DFT results

Rb2LiSb (Cmcm) was studied in AFQMC on cohesion (with the RPA's size correction), where its AFQMC atomization energy per atom equals 2.07 eV per atom and its fraction of the cohesive energy due to electron correlation equals 49 %.